DFT results

Ta₂WO₇ [C2/m, monoclinic] / r²SCAN+rVV10 / cell volume (60 atoms): 808.8 Å³
Sc₃IrO₆ [R3̄, rhombohedral] / DFT-PBEsol / cell volume (hexagonal axes, Z = 6): 693.7 Å³
Mg2SnSiN4 [Pm] / DFT-r2SCAN / cell volume (8 atoms): 98.29 Å³
PdPt₆Cu₅ [P2/m, monoclinic] / DFT-r2SCAN / cell volume (Z = 1): 165.6 Å³
PF₅ (phosphorus pentafluoride) [P6₃/mmc, hexagonal] / r²SCAN+rVV10 / cell volume: 149.6 Å³ / number of formula units Z: 2
HfNbPd [P4/nmm, tetragonal] / mBEEF / cell volume (Z = 2): 105.9 Å³
Ho₄Zr₃O₁₂ [P1̄, triclinic] / DFT-r2SCAN / cell volume (Z = 1): 248.7 Å³
Li₂FCl [P4/mmm, tetragonal] / PBE+D3(BJ) / cell volume: 50.33 Å³ / number of formula units Z: 1
Zr₃AlSe [Cmcm, orthorhombic] / DFT-PBEsol / cell volume: 417.7 Å³ / number of formula units Z: 4 / volume per atom: 20.89 Å³
SbAsSe₃ [Pnma, orthorhombic] / r²SCANh / cell volume (20 atoms): 546.2 Å³
Pr₃Ga₃Ge₂O₁₀S₃ [P6̄2c, hexagonal] / rev-vdW-DF2 / cell volume: 656.9 Å³ / number of formula units Z: 2
TiPtPb [F-43m] / PET-OMAD-S (machine-learned potential) / cell volume: 245.4 Å³ / number of formula units Z: 4